DFT results

With HSE, we obtain for the (100) face of elpasolite Rb2KFeF6 (KFeF4-terminated, with F beneath, from the bulk band edges) a VBM depth below vacuum of 7.59 eV.
With HSE, we obtain for the (11-1) face of Ag2GeTe3 [Cc, no. 9] (terminated by half a layer of Ag, with Te beneath, from the bulk band edges) a VBM depth below vacuum of 5.07 eV.
With r²SCAN, we obtain for the (100) surface of GeNbO3F [P21/c] a VBM depth below vacuum of 6.98 eV.
Calculations on the (10-11) face of CaAs2O6 [P-31m, no. 162] with r2SCAN+rVV10 yield a VBM depth below vacuum of 7.40 eV.
With HSE, we obtain for the (010) surface of CoGeTe [Pbca] (ending in Ge over Co, from the bulk band edges) a VBM depth below vacuum of 5.25 eV.
Calculations on the (100) face of InGa2As2Sb [I-4m2, no. 119] (8.4 Å thin film) with HSE12 yield a VBM depth below vacuum of 5.18 eV.
With HSE, we obtain for the (001) face of CdZnS2 [P-4m2, no. 115] (terminated by half a layer of Cd, with S beneath, from the bulk band edges) a VBM depth below vacuum of 5.92 eV.
With r2SCAN+rVV10, we obtain for the (001) face of NaBr·2H2O [P21/c, no. 14] (H-terminated, with H, O, H (out of BrHO), H, BrO (out of BrHO) and Na beneath, from the bulk band edges) a VBM depth below vacuum of 7.10 eV.